When β-Y2Si2O7 in C2/m, no. 12 is calculated with r²SCAN, the unit cell volume (22 atoms) is 286.9 Å³.
When TiMnRh2 in P4/mmm is calculated with PBEsol, the unit cell volume is 56.12 Å³ and the number of atoms in the cell is 4.
When Co3Ni5 in P2/m, no. 10 is calculated with SevenNet-l3i5 (machine-learned potential), the volume of the unit cell (8 atoms) is 85.98 Å³ and the volume per atom is 10.75 Å³.
We ran r²SCAN on La12AgIn3 in P4/mmm and found that its volume of the unit cell (16 atoms) is 517.8 Å³.